First-principles data

tetragonal WO$_{3}$(001) with a tetragonal LiOH(001) overlayer
functional: r2SCAN+rVV10
W$_{sep}$: 0.157 J/m2
closest atomic contact across the interface: 2.02 Å
interface dipole potential step ΔV: -1.64 eV

I41md TaAs(103) on Pnma Sb2Se3(101)
functional: r2SCAN+rVV10
remark: this method failed a lab check: work of separation
W$_{sep}$: 0.651 J/m2

cubic VN(100) with a tetragonal Hf$_{3}$Te$_{2}$(001) overlayer
functional: r2SCAN+rVV10
W$_{sep}$: 0.54 J/m2
closest atomic contact across the interface: 3.25 Å
contact potential difference Φ(Hf$_{3}$Te$_{2}$) − Φ(VN): 0.41 eV

Ir(001) on NaTaO3(120) (orthorhombic perovskite structure)
functional: r2SCAN+rVV10
remark: this method failed a lab check: a work of adhesion's change between two substrates
W$_{sep}$: 1.32 J/m2
work of adhesion (lesser of the work of separation and twice the metal surface energy): 1.32 J/m2
Young's contact angle: 129 deg

Pm-3m ScAl3(111) on P63/m Si3N4(10-10)
functional: r2SCAN+rVV10
remark: this method failed a lab check: work of separation
W$_{sep}$: 2.36 J/m2

perovskite YScO$_{3}$(001) with a CsCl-type YbPd(110) overlayer
functional: r2SCAN+rVV10
remark: this method failed a lab check: work of separation
W$_{sep}$: 1.92 J/m2

bcc Ta(100) with a fcc Pd(111) overlayer, coincidence cell 2
functional: r2SCAN+rVV10
W$_{sep}$: 5.25 J/m2
closest atomic contact across the interface: 2.46 Å
contact potential difference Φ(Pd) − Φ(Ta): 1.43 eV

I4/mmm Sr4As2O(001) on I-42m Ag2ZnSnS4(001)
functional: r2SCAN+rVV10
W$_{sep}$: 1.06 J/m2
closest atomic contact across the interface: 2.48 Å
interface dipole potential step ΔV: -0.75 eV

Pm-3m TiTc(100) on P42/mmc PtS(101)
functional: r2SCAN+rVV10
remark: this method failed a lab check: work of separation
W$_{sep}$: 3.50 J/m2

hexagonal Ti$_{5}$Si$_{3}$(10$\bar{1}$0) with a cubic YB$_{12}$(110) overlayer
functional: r2SCAN+rVV10
W$_{sep}$: 5.05 J/m2
closest atomic contact across the interface: 2.12 Å
contact potential difference Φ(YB$_{12}$) − Φ(Ti$_{5}$Si$_{3}$): 1.69 eV

Pmc21 AlInN2(100) [wurtzite (11-20)] on Ibam SiS2(010)
functional: r2SCAN+rVV10
W$_{sep}$: 0.525 J/m2
closest atomic contact across the interface: 2.60 Å
interface dipole potential step ΔV: 1.26 eV

I4/mmm NbPd3(112) on P63mc AlN(11-20)
functional: r2SCAN+rVV10
remark: this method failed a lab check: work of separation
W$_{sep}$: 2.93 J/m2